Calculated properties

Compound, Method, Remark, Result
a-ZrO2-Ta2O5-TiO2 (molar ratio 55.2:22.7:22.1), r2SCAN with HSE06's shift, a learned potential made the glass, calculated optical band gap E_g from the Tauc plot 4.580 eV; RI at 633 nm 2.174
a-As31Se31S27Si11, r2SCAN with HSE06's shift, "a learned potential made the glass; this method failed a lab check: Tauc gap, between like materials", calculated optical band gap E_g from the Tauc plot 1.857 eV
a-Te40Sb33Ge27, r2SCAN with HSE06's shift, "a learned potential made the glass; this method failed a lab check: Tauc gap, between like materials", calculated optical band gap E_g from the Tauc plot 0.393 eV
amorphous Al74Si26 oxide, r2SCAN with HSE06's shift, a learned potential made the glass, calculated optical band gap E_g from the Tauc plot 5.859 eV; RI at 633 nm 1.617
amorphous Ta57Hf36Si7 oxide, r2SCAN with HSE06's shift, a learned potential made the glass, calculated optical band gap E_g from the Tauc plot 4.93 eV; RI at 633 nm 2.033
a-SnO2-Ga2O3-SiO2 (molar ratio 66.3:22.7:11), r2SCAN with HSE06's shift, a learned potential made the glass, calculated optical band gap E_g from the Tauc plot 2.673 eV; RI at 633 nm 1.970
amorphous Si51Al39Zr10 oxynitride with 39% N, r2SCAN with HSE06's shift, a learned potential made the glass, calculated optical band gap E_g from the Tauc plot 4.055 eV; RI at 633 nm 1.852
a-Sn0.51Zn0.25In0.24O1.63, r2SCAN with HSE06's shift, a learned potential made the glass, calculated optical band gap E_g from the Tauc plot 2.11 eV; RI at 633 nm 2.101
"a-Al2O3-B2O3 (33 mol% B2O3, balance Al2O3)", r2SCAN with HSE06's shift, a learned potential made the glass, calculated optical band gap E_g from the Tauc plot 6.300 eV; RI at 633 nm 1.622
a-SnO2-In2O3-SiO2-ZnO (molar ratio 71.7:8.7:13:6.5), r2SCAN with HSE06's shift, a learned potential made the glass, calculated optical band gap E_g from the Tauc plot 2.413 eV; RI at 633 nm 2.035
a-TiO2-Ta2O5-HfO2 (molar ratio 72.9:10.5:16.6), r2SCAN with HSE06's shift, a learned potential made the glass, calculated optical band gap E_g from the Tauc plot 4.190 eV; RI at 633 nm 2.297
amorphous P2O5-doped SiO2 (7.5 mol% P2O5), r2SCAN with HSE06's shift, a learned potential made the glass, calculated optical band gap E_g from the Tauc plot 7.846 eV; RI at 633 nm 1.473
a-Se36Sb33Ge31, r2SCAN with HSE06's shift, "a learned potential made the glass; this method failed a lab check: Tauc gap, between like materials", calculated optical band gap E_g from the Tauc plot 0.425 eV
a-Si0.73Mg0.27O1.19N0.36, r2SCAN with HSE06's shift, a learned potential made the glass, calculated optical band gap E_g from the Tauc plot 5.528 eV; RI at 633 nm 1.647
amorphous Si57B43 oxynitride with 16% N, r2SCAN with HSE06's shift, a learned potential made the glass, calculated optical band gap E_g from the Tauc plot 6.074 eV; RI at 633 nm 1.544
a-Sb48Se20Ge16Te16, r2SCAN with HSE06's shift, "a learned potential made the glass; this method failed a lab check: Tauc gap, between like materials", calculated optical band gap E_g from the Tauc plot 0.426 eV
"a-La2O3-ZrO2 (34.7 mol% ZrO2, balance La2O3)", r2SCAN with HSE06's shift, a learned potential made the glass, calculated optical band gap E_g from the Tauc plot 5.060 eV; RI at 633 nm 2.077
amorphous Ge37Te34Se29, r2SCAN with HSE06's shift, "a learned potential made the glass; this method failed a lab check: Tauc gap, between like materials", calculated optical band gap E_g from the Tauc plot 0.827 eV
a-Se70Ge16Sb7Te7, r2SCAN with HSE06's shift, "a learned potential made the glass; this method failed a lab check: Tauc gap, between like materials", calculated optical band gap E_g from the Tauc plot 1.493 eV
a-B2O3-Al2O3-SiO2 (molar ratio 30.7:26.8:42.5), r2SCAN with HSE06's shift, a learned potential made the glass, calculated optical band gap E_g from the Tauc plot 6.847 eV; RI at 633 nm 1.515
amorphous Ta77Ga18Nb5 oxide, r2SCAN with HSE06's shift, a learned potential made the glass, calculated optical band gap E_g from the Tauc plot 4.694 eV; RI at 633 nm 2.029
a-Si0.81B0.19O0.76N0.76, r2SCAN with HSE06's shift, a learned potential made the glass, calculated optical band gap E_g from the Tauc plot 5.030 eV; RI at 633 nm 1.728
a-Se40Si28Ge19S13, r2SCAN with HSE06's shift, "a learned potential made the glass; this method failed a lab check: Tauc gap, between like materials", calculated optical band gap E_g from the Tauc plot 1.598 eV
amorphous Ta34La30Ti27Si9 oxide, r2SCAN with HSE06's shift, a learned potential made the glass, calculated optical band gap E_g from the Tauc plot 4.488 eV; RI at 633 nm 2.084